Task: estimate the HSE06 result for Ga0.13Sb0.18Te0.455Se0.235 glass (remark: a learned potential made the glass).
Answer: calculated band gap excluding tail states 1.503 eV